Computed values

| crystal | space group | method | result |
|---|---|---|---|
| UGeO₄ | I4₁/amd | r2SCAN+U | electron effective mass in the ab plane 5.5 m_e; electron effective mass along c 18 m_e |
| Nd₄S₃Br₆ | C2/c | r2SCAN+rVV10 | electron effective mass along b 2.0 m_e; me* (9° from c*) 2.1 m_e; me* (9° from [100]) 3.8 m_e |
| NaCaMnBr5 | C2/c | r2SCAN+U+rVV10 | me* at 18° from [101] 0.41 m_e; electron effective mass along b 0.42 m_e; me* at 11° from [101̄] 0.48 m_e |
| GaPTeS₃ | P1 | r2SCAN+rVV10 | me* at 14° from [111] 0.51 m_e; me* (18° from [100]) 0.77 m_e; me* at 11° from [11̄1] 1.3 m_e |